Simulation summary

zircon-type praseodymium chromate(V) was studied in r2SCAN+U, where its T<sub>N</sub> (without 4f moments) equals 24 K, its mean-field transition temperature T<sub>MF</sub> without 4f moments equals 35 K, its Weiss temperature neglecting the 4f magnetic moments equals -45 K, its magnon bandwidth equals 18 meV and its maximum magnon propagation speed equals 7.9 km/s.
TmRuF<sub>7</sub> (P2<sub>1</sub>/m, #11) was studied in r2SCAN, where its T<sub>N</sub> (without 4f moments) equals 8.4 K, its mean-field transition temperature T<sub>MF</sub> without 4f moments equals 12 K, its Weiss temperature neglecting the 4f magnetic moments equals -12 K, its magnon bandwidth equals 3.2 meV, its maximum magnon propagation speed equals 1.6 km/s and its smallest spin wave velocity equals 1.2 km/s.